crystal & space group & case & functional & transition level above valence band (+1/-1) [eV] & transition level below conduction band (+1/-1) [eV] \\
\hline
BeZnSi2P4 & I-4 & interstitial H & r2SCAN with HSE06 band edges & 1.35 & 0.61 \\